orthorhombic ScPdAl2 (Cmcm) by r²SCAN => average Bader volume per Sc atom 11.8 Å3, average Bader volume per Pd atom 31.3 Å3, average Bader volume per Al atom 12.9 Å3
hexagonal SrC8 (P6/mmm) by r²SCAN => average Bader volume per Sr atom 23.9 Å3, average Bader volume per C atom 10.0 Å3
orthorhombic La3Si4 (Cmcm) by r²SCAN => average Bader volume per La atom 23.5 Å3, average Bader volume per Si atom 24.7 Å3
Cs2AgMnSe4 (Fddd) by r²SCAN+rVV10 => average Bader volume per Cs atom 38.6 Å3, average Bader volume per Ag atom 22.2 Å3, average Bader volume per Mn atom 11.7 Å3, average Bader volume per Se atom 36.2 Å3
monoclinic Ag3Au6In (P21/m) by r²SCAN => average Bader volume per Ag atom 15.9 Å3, average Bader volume per Au atom 19.2 Å3, average Bader volume per In atom 15.8 Å3
monoclinic Sr2Mg3Au2 (C2/m) by r²SCAN => average Bader volume per Sr atom 22.1 Å3, average Bader volume per Mg atom 14.6 Å3, average Bader volume per Au atom 48.1 Å3
rhombohedral Sc4Zn3In (R-3m) by r²SCAN => average Bader volume per Sc atom 12.6 Å3, average Bader volume per Zn atom 24.8 Å3, average Bader volume per In atom 30.9 Å3
orthorhombic CsSm2Ag3Te5 (Cmcm) by r²SCAN+rVV10 => average Bader volume per Cs atom 36.8 Å3, average Bader volume per Ag atom 23.1 Å3, average Bader volume per Sm atom 19.8 Å3, average Bader volume per Te atom 40.0 Å3